[r2SCAN+U] CoBe2F6 (C2/c): net moment = 0.00 μB/formula unit
[r2SCAN+rVV10] GaBa6Sb2 (P-62m): net moment = 0.83 μB/formula unit
[optB88-vdW] FeNi4Co3 (P2/m) (remark: another spin order may be lower): net moment = 9.72 μB/formula unit
[r2SCAN meta-GGA] SrYCl5 (C2/c): net moment = 0.00 μB/formula unit
[optPBE-vdW] cubic Laves phase Ir2U: net moment = 1.21 μB/formula unit
[r2SCAN+rVV10] Os2RbP2 (I4/mmm): net moment = 0.00 μB/formula unit
[r2SCAN meta-GGA] Rh4O3 (P2/c): net moment = 0.00 μB/formula unit
[HSE06 hybrid DFT] InScCu2Ba3O5Te2 (C2/m): net moment = 0.00 μB/formula unit